First-principles data

According to DFT-PBEsol, Zn<sub>3</sub>PdN (space group Pm-3m, cubic) has an intraband plasma frequency ω<sub>p</sub> (isotropic average) of 5.188 eV, a directionally averaged resistivity–mean free path product of 10.85 10⁻¹⁶ Ω m², a polycrystalline Poisson's ratio ν (Hill average) of 0.390, a polycrystalline longitudinal elastic wave velocity v<sub>l</sub> of 4.658 km s⁻¹, a transverse acoustic velocity v<sub>T</sub> in polycrystalline form of 1.981 km s⁻¹ and a Θ<sub>D</sub> (elastic) of 283.2 K.

At the DFT-PBEsol level, Ta2VCN2 (space group Cm) (remark: doubtful) shows an intraband plasma frequency ω<sub>p</sub> (isotropic average) of 3.493 eV.